| compound | symmetry | functional | remark | result |
|---|---|---|---|---|
| Nb2MoPd2 | I4/mmm | DFT (r2SCAN) | - | conventional cell volume (Z = 2) 162.3 Å³; volume per atom 16.23 Å³ |
| Sn7AuPt8S8 | P1, No. 1 | DFT (r2SCAN) | - | unit cell volume (24 atoms) 464.9 Å³ |
| Mo2CrN3 | P-3m1, No. 164 | DFT (r2SCAN) | - | cell volume V 112.7 Å³; number of atoms in the cell 12 |
| Al2Co3La | P6/mmm, No. 191 | OFR2 | doubtful | volume of the unit cell 90.40 Å³; number of formula units Z 1; volume per atom 15.07 Å³ |
| Al3Cu2NiHfSc2 | Amm2, No. 38 | PET-OMat-S (machine-learned potential) | - | volume of the unit cell (18 atoms) 293.6 Å³ |
| Li8Se3SO16 | P2, No. 3 | DFT-PBEsol | - | unit cell volume 328.3 Å³; number of atoms in the cell 28 |
| Sn3In2Pd3 | R-3m, No. 166 | PET-OMAD-S (machine-learned potential) | - | volume of the unit cell (hexagonal axes, Z = 3) 479.2 Å³; volume per atom 19.97 Å³ |
| Rb4LiCl5 | I4/m | r2SCAN+rVV10 | - | volume of the unit cell 1156 Å³; number of formula units Z 4; volume per atom 28.91 Å³ |
| HgCa2NAs | P4/mmm, No. 123 | TM | - | conventional cell volume (5 atoms) 101.5 Å³ |
| Sn3IrV12 | Pmmm, No. 47 | DFT (r2SCAN) | - | unit-cell volume 237.1 Å³; number of atoms in the cell 16 |
| post-perovskite MgGeO3 | Cmcm | DFT (r2SCAN) | - | unit cell volume 181.8 Å³; number of atoms in the cell 20; volume per atom 9.092 Å³ |
| SrBr2 | Pnma | DFT (LDA) | - | volume of the conventional unit cell (12 atoms) 380.2 Å³ |